First-principles data

clinopyroxene CaFeGe2O6 by r2SCAN+U -> net spin moment 0.00 μB per atom
Ti3VO8 (Immm, orthorhombic), +1.5% (100) biaxial strain by r2SCAN -> net spin moment 0.08 μB per atom
Fe6PdPt3Ni4 (P1, triclinic) by HSE06 -> net spin moment 1.71 μB per atom
La2CoGaO6 (R-3) by r2SCAN+rVV10 -> net spin moment 0.00 μB per atom